DFT results

## LiNb₈O₁₀ (#141)
HSE results
calculated band gap: 0.0 eV

## NaIn₂PaSe₄ (#10)
HSE results
calculated band gap: 0.8 eV

## Th₂HfZr₃Se₆S₆ (#6)
HSE results
calculated band gap: 1.0 eV

## Pb₄GeS₄Se (#160)
N12 results
calculated band gap: 0.6 eV

## C₆H₅N₃ (#11)
HSE results
calculated band gap: 3.7 eV

## W₂Mo (#65)
HSE results
calculated band gap: 0.0 eV

## PbCd4Se5 (Imm2), +3.6% shear strain between [100] and [010]
HSE results
calculated band gap: 1.9 eV

## Ag₅In₂Cl₁₂ (#12)
HSEsol results
calculated band gap: 0.0 eV

## K₂TlDyI₆ (#146)
HSE results
remark: 4f levels left out
calculated band gap: 3.9 eV

## Sr₂Rh₂Ge (#15)
r²SCAN results
calculated band gap: 0.0 eV

## RbGd(NH₂)₄ (#15)
HSE results
calculated band gap: 4.0 eV

## NpGeI₆ (#12)
HSE results
calculated band gap: 1.4 eV